Calculated properties

amorphous Zn0.47Si0.21Sn0.17W0.15O1.68 by r2SCAN+rVV10 (remark: a learned potential made the glass) => site-averaged O Born charge -1.89 e, site-averaged Si Born charge 3.34 e, site-averaged Sn Born charge 4.06 e, site-averaged W Born charge 5.10 e, site-averaged Zn Born charge 2.24 e
orthorhombic MnO3Sr2 (No. 71), [010] axis strained uniaxially by -1% by PBEsol (remark: without LO-TO splitting) => highest optical phonon frequency at Γ 574 cm^-1
Ga4Al2SbAs5 (P3m1), (11-20) surface by r2SCAN+rVV10 => surface energy γ 0.73 J m-2
interface of Sr0.5Pb0.5Sn0.75Ti0.25O3 with KNbO3, pseudomorphic on Sr0.5Pb0.5Sn0.75Ti0.25O3(001) by a dielectric-dependent hybrid+SOC (remark: this method failed a lab check: barrier for electrons) => electron barrier from Sr0.5Pb0.5Sn0.75Ti0.25O3 into KNbO3 -1.715 eV
interface between a-Y2Zn2O5 and 4H-SiC by dielectric-dependent PBE0 (remark: a learned potential made the glass) => computed band gap of the dielectric 4.54 eV
monoclinic AlAsIn2Se3 (No. 8), temp. 300 K by r2SCAN+rVV10 => lattice thermal conductivity κL in the a direction 3.6 W/mK, κL,b 7.0 W/mK, c-axis phonon thermal conductivity kph 3.7 W/mK
monoclinic Cl6CrY (No. 5) by r2SCAN+U+rVV10 => effective electron mass at 6° to the [101] direction 1.9 m0, b-axis electron effective mass 7.2 m0, effective electron mass at 4° to the [10−1] direction 33 m0
monoclinic tantalum diarsenide (No. 12), +2% biaxial strain parallel to (001) by PET-OMat-S+D3(BJ) (machine-learned potential) => elastic strain energy 12.38 meV atom⁻¹, mean in-plane stress σ∥ (positive = tensile) 5.240 GPa
orthorhombic C4H3N3O4Zn (No. 29) by r2SCAN+rVV10 => average Zn Bader charge 1.35 e, average C Bader charge 1.03 e, average O Bader charge -0.88 e, average N Bader charge -0.78 e, average H Bader charge 0.13 e
monoclinic BiS2Ti (No. 13) by r²SCAN => volume-normalised absorption cross-section of a small spherical particle in water over 400–700 nm 22 μm²/μm³, volume-normalised absorption cross-section of a small spherical particle in water over 700–1350 nm 9.8 μm²/μm³
rhombohedral CaNi2Si (No. 166) by PET-OMat-S (machine-learned potential) => bulk modulus B 79 GPa
tetragonal As2Pd4Sb2Zr3 (No. 121), using the Zr3Ni4Sb2As2 cell parameters by AM05 => density of states within about 0.4 eV of the Fermi energy 0.371 states/eV per atom
trigonal CsGeIO6 (No. 149) by HSE06 => atomic volume 16.8 A^3/atom
tetragonal Nb5Ta4Ti (No. 123) by r²SCAN => logarithmic volume derivative of the magnetic moment 5.20, bulk modulus under hydrostatic loading 173 GPa
monoclinic PaSc2Te6Tl3 (No. 12) by r2SCAN+rVV10 => absolute value of the spin moment μS at the Sc site (SOC included) 0.18 Bohr magnetons, absolute value of the spin moment μS at the Pa site (SOC included) 1.15 Bohr magnetons, total spin magnetic moment with spin-orbit coupling 1.89 μB per formula unit
BiSnGeO5 (P1) by r2SCAN+rVV10 => atomic volume 12.6 A^3/atom